DFT results

formula & symmetry & theory & remark & result \\
\hline
AuPdZr$_2$ & P4/mmm & r²SCAN & - & volume of the conventional unit cell (Z = 1) 75.41 Å³; volume per atom 18.85 Å³ \\
Bi$_2$CmO$_4$Br & P4/mmm & r²SCAN & - & unit cell volume 144.5 Å³; number of atoms in the cell 8; volume per atom 18.06 Å³ \\
Ti$_2$ZrN$_3$ & C2/m & PBEsol & - & conventional cell volume 245.2 Å³; number of formula units Z 4; volume per atom 10.22 Å³ \\
FeC$_2$N$_2$SeS & Cm & r2SCAN+rVV10 & not the ground state & unit cell volume (14 atoms) 241.8 Å³; volume per atom 17.27 Å³ \\
NiTl$_2$Br$_4$ & P4/mmm & PBEsol & - & unit cell volume (Z = 1) 226.1 Å³; volume per atom 32.30 Å³ \\
MoSSe & P3m1 & PET-OMAD-S+D3(BJ) (machine-learned potential) & - & volume of the conventional unit cell 208.9 Å³; number of formula units Z 4 \\
K$_3$RbCl$_4$ & Pm$\bar{3}$m & PBE & - & unit cell volume 272.5 Å³; number of formula units Z 1 \\
Al$_3$Cu & P4/mmm & r²SCAN & - & cell volume (Z = 1) 58.44 Å³ \\